Computed values

At the r²SCAN+rVV10 level, ZrF4 (Ccce) shows a me* of 4.30 m_e.

At the r2SCAN level, InLiO2 (I-42d) shows an orientationally averaged effective hole mass (harmonic average) of 0.929 m_e and a maximum phonon frequency at Γ (simulation cell) of 613.4 cm⁻¹.

At the r2SCAN level, the (001) face of Mn3As (Cmcm) (outermost layer Mn3As, subsurface Mn3As) shows an E_vac − EF of 4.36 eV.

At the HSE06 level, the (001) face of PdSr2O3 (Immm) (outermost layer O, subsurface Sr, from the bulk band edges) shows a surface ionisation energy of 3.87 eV.

According to r²SCAN+U shifted to the HSE06 gap, Li8MnO6 (R-3) has a long-wavelength refractive index of 1.90, an ε∞ of 3.60, a 589 nm refractive index of 1.96, a long-wavelength Δn of 0.029, a 589 nm birefringence of 0.034 and an Abbe coefficient of 20.

At the HSE06 level, Cd2Hg3STe4 (Cm) shows a formation energy from the elements of -0.40 eV/atom.

According to r2SCAN, the (001) face of tetragonal MoSrO4 (outermost layer 2 O, subsurface SrMo, from the bulk band edges) has a surface electron affinity of 3.34 eV.

At the r²SCAN+rVV10 shifted to the HSE06 gap level, Si3H (R-3m) shows a long-wavelength refractive index of 2.90, an ε∞ of 8.41, a 589 nm refractive index of 3.19, a long-wavelength Δn of 0.319, a 589 nm birefringence of 0.453 and a direct absorption onset at α = 1 μm⁻¹ of 3.22 eV.

According to HSE06, ZrBaF6 (Fm-3m) (-1.5% biaxial strain parallel to (110)) has a theoretical minimum direct energy gap of 9.170 eV, a median ħω of optical transitions of 14.85 eV, an energy relative to the unstrained structure of 2.909 meV/atom and an average in-plane stress (tensile positive) of -1.061 GPa.

According to r2SCAN, AlGaTi4 (C2/m) has a Drude plasma frequency of 3.12 eV, a vF,rms of 3.73 ×10⁵ m/s, a λ × ρ0 of 20.5 ×10⁻¹⁶ Ω m², a smallest principal plasma frequency of 2.20 eV, a maximum plasma frequency of 4.12 eV and a resistivity scaling figure of merit ρλ for the best axis of 13.4 ×10⁻¹⁶ Ω m².

At the r2SCAN level, LiSr3Be3B3O9F4 (R3m) shows an ε∞ of 2.50, an ε0 − ε∞ of 4.95, a refractive index n of 1.58, a birefringence Δn of 0.056, a reflectance in the transparent region below the gap of 0.051 and an αel of 20.9 Å³ per formula unit.

At the r²SCAN with the gap of HSE06, with independent particles level, Ta2ZrMg5N8 (P1) shows a film k at 193 nm of 1.26 and an optical constant n of the film at a wavelength of 193 nm of 2.14.

At the r2SCAN level, AlRh3Hf2 (P-3m1) shows a 400–700 nm absorption cross section per volume of a sphere in water in the small-particle limit of 15 μm²/μm³ and a 700–1350 nm absorption cross section per volume of a sphere in water in the small-particle limit of 6.9 μm²/μm³.

According to r2SCAN, AgPd2 (I4/mmm) (remark: metallic, and in good metals electrons carry most of the heat) has a Pugh's ratio B/G of 2.99, a longitudinal sound velocity of 4.42 km s⁻¹, a shear-wave speed cs of 2.13 km s⁻¹, a vm of 2.39 km s⁻¹, a Debye temperature TD of 285 K and a minimum lattice thermal conductivity of 0.77 W/(m·K).

According to r²SCAN+U, V2SiO4 (Fd-3m) (evaluated at temperature T = 300 K) has a median phonon mean free path for heat conduction of 89 nm, a median group velocity vg of the heat carriers of 4.4 km s⁻¹ and a median τ of heat-carrying phonons of 20 ps.

At the r²SCAN+U level, Co2NiSrF8 (P2/m) shows a mean atomic volume of 13.1 Å^3/atom.

According to r2SCAN, Co2B (I4/mcm) has an elastic stiffness C11 of 481 GPa, an elastic stiffness C12 of 195 GPa, an elastic stiffness C13 of 196 GPa, an elastic stiffness C33 of 392 GPa, an elastic stiffness C44 of 123 GPa and an elastic stiffness C66 of 171 GPa.

At the r2SCAN level, CrTaZr (Imma) shows a magnitude of the Cr spin magnetic moment with spin-orbit coupling of 2.39 Bohr magnetons.

At the r2SCAN level, TaNiZn (P-62m) shows a theoretical E_gap of 0.00 eV.

At the r²SCAN+rVV10 level, Mo2N (100) on Au (111), lattice match 3 shows an ideal work of separation of 2.61 J m⁻², a shortest distance across the interface of 2.74 Å and a Φ(Mo2N) − Φ(Au) of -1.05 eV.

According to HSE06, CrCeNa2F8 (P-1) has a maximum absolute site-projected moment within Cr spheres of 2.42 Bohr magnetons and a maximum absolute site-projected moment within Ce spheres of 0.92 Bohr magnetons.

According to r2SCAN, IrSiS (P21) has a frequency of the strongest IR mode of 287 cm⁻¹, a maximum IR mode intensity of 335 km/mol, a ΣI_IR of 1478 km/mol and a maximum polar-mode LO frequency ωLO of 528 cm⁻¹.

At the r²SCAN+rVV10 with HSE06 band edges level, a zinc substitutional on copper in CuC2N3 (Cmcm) (Δμ from equilibrium with the host's decomposition products) shows a defect formation energy at the valence band maximum (q = +1) of -1.09 eV, a defect formation energy at the valence band maximum (q = 0) of 1.34 eV and a defect formation energy at the valence band maximum (q = -1) of 4.15 eV.

At the r²SCAN+rVV10 level, GaP (110) grown on CuGaSe2 (110) shows a VBO (GaP − CuGaSe2) of -0.50 eV.

According to SCAN, Al6AgIrTi (P4mm) has an average DOS within approximately ±0.2 eV of the Fermi level of 0.376 states/eV per atom.

At the r2SCAN level, CrTiC2 (R-3m) shows a formation energy from the elements of -0.42 eV/atom.

According to r2SCAN, Y3Pt2Ge3 (Cmcm) has a nearest-neighbour Pt–Ge distance of 2.52 Å, a nearest-neighbour Y–Pt distance of 2.98 Å and a nearest-neighbour Y–Ge distance of 3.00 Å.

At the r2SCAN level, Cu2ZnGeTe2S2 (C2) shows a shear elastic modulus of 30.9 GPa, a Young's modulus (Y) of 80.1 GPa, a Poisson's ratio of 0.30, a theoretical density of 5.39 g/cm³, a B of 66.2 GPa and a Ranganathan–Ostoja-Starzewski anisotropy index of 0.80.

According to r²SCAN+rVV10 with HSE06 band edges, an antimony substitutional on selenium in GaCsSe3 (P21/c) (lattice site 4e (0.05, 0.68, 0.86), growth environment where the defect forms most readily) (remark: further charges may be stable) has a defect formation energy E^f for a mid-gap Fermi level of 1.44 eV.

According to r2SCAN, Y2PtGa8 (P4/mmm) has a per-atom electron population of the occupied Y(4d) states of 2.4, a centroid of the occupied Y 4d PDOS (EF = 0) of -2.94 eV, a per-atom electron population of the occupied Pt(5d) states of 8.9, a centroid of the occupied Pt 5d PDOS (EF = 0) of -4.66 eV, a per-atom electron population of the occupied Ga(4s) states of 1.1 and a centroid of the occupied Ga 4s PDOS (EF = 0) of -6.47 eV.

According to HSEsol, CdPbSrO2Br2 (Cm) has a theoretical E_gap of 3.75 eV.

At the r2SCAN level, VAgCaO4 (Pnma) shows a compression modulus of 60 GPa.